| Crystal | Symmetry | System | Theory | Result |
|---|---|---|---|---|
| Ba4ZnCuO6 | C2/m | - | optB86b-vdW | calculated band gap 0.5 eV |
| HfNbMn3Zn | P63mc | double counting: fixed, bands: r2scan, kelvin: 600 | r2SCAN+DMFT at 600 K with a fixed double counting | smaller of the magnetic-ion shares of the valence and conduction band edge states in DMFT, taken as 0 when no gap exists or a wide band sets it 0.00 % |
| Ti2TaAuC | P4/mmm | - | DFT-r2SCAN | Ti 3d orbital occupancy per atom 2.8; Ti 3d-band center vs. E_F (occupied states) -2.20 eV; Ta 5d orbital occupancy per atom 4.0; Ta 5d-band center vs. E_F (occupied states) -2.84 eV; Au 5d orbital occupancy per atom 9.5; Au 5d-band center vs. E_F (occupied states) -5.18 eV |
| SrPtSi2 | Cmcm | - | DFT-r2SCAN | volume 20 Å3/atom |
| V4GaSi | P4/mmm | - | PET-MAD-S 1.6 (machine-learned potential) | compression modulus 167 GPa |
| C13H9ClN2O2 | P21 | - | r2SCAN+rVV10 | energy spacing of the two uppermost valence bands 0.00 eV |
| Hf2TiS4Se2 | Cm | +0.5% equibiaxial strain in (001) | HSE06+D3 | volume 23 Å3/atom |
| BN | P63/mmc | B 1s core level, reference: ZrB2, in space group 191 | DFT-r2SCAN | electron binding energy with the valence band edge E_v taken as zero 188.73 eV; shift in binding energy 0.83 eV; initial-state contribution to the core-level shift -1.51 eV; final-state contribution to the core-level shift 2.34 eV |